Calculated properties

According to r2SCAN, Pd2SrSi2 in P4/nmm has a volume of the conventional unit cell (10 atoms) of 185.3 Å³ and a volume per atom of 18.53 Å³.
According to r2SCAN+rVV10, CsAsSO6 in Cmcm has a conventional cell volume (36 atoms) of 577.1 Å³.
At the MACE-MPA-0 (machine-learned potential) level, Bi7PdPt3Sb in R3 shows a cell volume (hexagonal axes, 36 atoms) of 942.3 Å³.
At the PET-OMAD-S (machine-learned potential) level, Ta3TiSi2C6 in P3m1 shows a cell volume V of 151.5 Å³ and a number of formula units Z of 1.
According to r2SCAN, LaNbO4 in Cmmm has a unit cell volume (Z = 2) of 177.0 Å³.
At the PBE level, HfB in R-3m shows a unit cell volume (hexagonal axes) of 160.0 Å³ and a number of formula units Z of 6.
According to PBE+U, Cr5Sr2Ba3O14 in P-3m1 has a conventional cell volume (Z = 1) of 345.6 Å³ and a volume per atom of 14.40 Å³.
At the r2SCAN level, AcCmN2 in R-3m shows a volume of the conventional unit cell (hexagonal axes, 12 atoms) of 221.4 Å³ and a volume per atom of 18.45 Å³.
According to r2SCAN, RhGeTe in P21/c has a unit cell volume (Z = 4) of 241.3 Å³ and a volume per atom of 20.11 Å³.
According to r2SCAN+rVV10, Ga3Y6O2 in I4/mmm has a unit cell volume of 487.7 Å³ and a number of formula units Z of 2.
At the optPBE-vdW level, TaRh2 in C2/m shows a volume of the unit cell of 92.83 Å³, a number of atoms in the cell of 6 and a volume per atom of 15.47 Å³.
According to r2SCAN, Ba2Ag2Cu2Se3S in Cm has a unit cell volume of 477.6 Å³ and a number of formula units Z of 2.
At the HSE06+D3 level, Al2InP3 in Cc shows a unit cell volume of 511.7 Å³, a number of atoms in the cell of 24 and a volume per atom of 21.32 Å³.
According to PBE+U, Mn2V3Ba5O15 in P-3m1 has a volume of the conventional unit cell (Z = 1) of 339.0 Å³.
At the r2SCAN level, PtCoSr2O6 in I4/m (remark: doubtful: it relaxed to a cell whose proportions differ from the given one's by over 8%) shows a cell volume of 239.9 Å³ and a number of atoms in the cell of 20.
According to PET-OMat-S (machine-learned potential), NaGeN in P63mc has a unit-cell volume of 88.22 Å³ and a number of atoms in the cell of 6.
At the PBE level, TaWMo2Si8 in Cmm2 shows a cell volume V of 333.3 Å³, a number of formula units Z of 2 and a volume per atom of 13.89 Å³.
According to r2SCAN, AuPtEr2 in Pmc21 has a unit cell volume (Z = 2) of 176.1 Å³.
According to PBEsol, GeSb2Te4 in R-3m has a cell volume V (hexagonal axes, 21 atoms) of 606.1 Å³.
According to r2SCAN, AuLiF4 in C2/c has a volume of the conventional unit cell (24 atoms) of 307.4 Å³.
At the r2SCAN level, CoMo5Ta6 in Immm shows a unit-cell volume (Z = 2) of 391.0 Å³.
According to r2SCAN+U, GaCoGeO5 in P2/m has a unit cell volume of 319.7 Å³ and a number of atoms in the cell of 32.
According to PET-OMAD-S (machine-learned potential), ZrSi2N4 in Cc has a volume of the unit cell (Z = 4) of 300.0 Å³ and a volume per atom of 10.71 Å³.
At the r2SCAN level, corundum-type In2O3 in R-3c shows a volume of the conventional unit cell (hexagonal axes) of 382.6 Å³ and a number of atoms in the cell of 30.
According to PBEsol, AsGa3N4 in P3m1 has a unit cell volume (8 atoms) of 99.12 Å³.
According to r2SCAN+U, RuMnCl6 in R-3 has a cell volume (hexagonal axes) of 531.8 Å³ and a number of atoms in the cell of 24.
At the PBE level, Ta2LiNaS6 in R3 shows a unit cell volume (hexagonal axes) of 619.0 Å³ and a number of formula units Z of 3.
At the r2SCAN level, B2 ScMg in Pm-3m shows a volume of the conventional unit cell of 46.60 Å³ and a number of atoms in the cell of 2.
At the PBEsol level, In5P4Sb in R3m shows a unit cell volume (hexagonal axes) of 813.8 Å³ and a number of formula units Z of 3.
At the HSE06+D3(BJ) level, Li4H16As3PC4O12 in P1 (remark: doubtful: the cell isn't fully relaxed) shows a unit cell volume (Z = 1) of 404.6 Å³.
According to PBE, Zn3SSeTe in Cm has a unit-cell volume (Z = 2) of 288.9 Å³ and a volume per atom of 24.07 Å³.
At the r2SCAN level, CdNb15B16 in Cmm2 shows a volume of the unit cell (Z = 2) of 736.0 Å³.